Ti5Nb2Rh (space group No. 42) by r²SCAN -> cell volume V 529.0 Å³, number of formula units Z 4